r²SCAN predicts that NiAsSe (P213) has a magnetic moment of 0.00 μB per atom.
r2SCAN+U predicts that Ba2AlWO6 (I4/mmm) has a magnetic moment of 0.00 μB per atom.
r²SCAN gives Eu3Ta2N6 (No. 139) a magnetic moment of 1.73 μB per atom.
r²SCAN gives Ir4Sb3Te5 (No. 146) a magnetic moment of 0.00 μB per atom.